Within DFT-r2SCAN, CuRu6Nb5 (Immm) is found to have a ρλ along the worst axis of 24.3 ×10⁻¹⁶ Ω m².
Zn4RhMg (Pmma) was studied in DFT-r2SCAN, where its ρλ along the worst axis equals 15.3 ×10⁻¹⁶ Ω m².